Simulation summary

[WC] Ti2Pd2LiAg (Amm2): volume = 15.3 Å³ per atom
[r2SCAN] GdRh₂Si₂ (I4/mmm): volume = 16.4 Å³ per atom
[PBE+U] Er₃Gd₂PSn₂ (Amm2): volume = 26.6 Å³ per atom
[SG4] L12 Ni₃Si: volume = 10.4 Å³ per atom
[optB88-vdW] AlGaIn₂Sb₄ (Pm): volume = 33.0 Å³ per atom
[HSE12] FePV (P6₃/mmc): volume = 10.9 Å³ per atom
[r2SCAN] Sr2SbF (Cmcm): volume = 28.9 Å³ per atom
[r2SCAN] Co₅NiTe₈ (F4̄3m): volume = 21.3 Å³ per atom